Simulation summary

Calculations on monoclinic Rb2Ag2ThS4 [No. 12] with r2SCAN+rVV10 shifted to the HSE06 gap yield a refractive index along c* at a wavelength of 589 nm of 2.31, a b-axis refractive index at 589 nm of 2.45 and a na(589 nm) of 2.50.
With r2SCAN+rVV10, we obtain for K2PbZrS4 [P2/m] a nearest-neighbour Zr–S distance of 2.56 Å, a nearest-neighbour Pb–S distance of 2.89 Å and a nearest-neighbour K–S distance of 3.05 Å.
Calculations on Ga2Al3N5 [Imm2] with PBEsol yield a polycrystalline longitudinal sound velocity of 8.841 km/s, a transverse elastic wave velocity in the polycrystal of 5.053 km/s and a Debye characteristic temperature from elastic data of 755.5 K.
Calculations on Ba2ZrWO6 [I4/mmm] with r2SCAN+U yield an E_above_hull of 32 meV/atom and a crystallographic density Dx of 7.51 g/cm^3.
Calculations on P63cm YInO3(10-10) on Cmc21 Ag2GeS3(010) with r2SCAN+rVV10 yield a work of separation W_sep of 1.09 J/m^2, a shortest nearest-neighbor distance across the interface of 1.82 Å and an interfacial dipole shift of -1.37 eV.
With HSE06 + SOC, we obtain for n-type carriers in triclinic AgZn3GaS5 [No. 1] a peak thermoelectric power factor per relaxation time at 300 K of 1.8 ×10¹⁰ W/(m K² s), a peak thermoelectric power factor per relaxation time at 600 K of 5.0 ×10¹⁰ W/(m K² s) and a peak thermoelectric power factor per relaxation time at 900 K of 8.8 ×10¹⁰ W/(m K² s).
Calculations on orthorhombic KNb3O8 [No. 63] with r2SCAN yield an elastic stiffness C44 of 8.7 GPa, an elastic stiffness C55 of 43.7 GPa and an elastic stiffness C66 of 16.8 GPa.
Calculations on tetragonal LaBiHf2O7 [No. 78] with r2SCAN yield a bulk modulus B0 of 135 GPa.